r2SCAN meta-GGA run on Mn4B6O15 in No. 1 finished: net moment per formula unit = 0.00 μB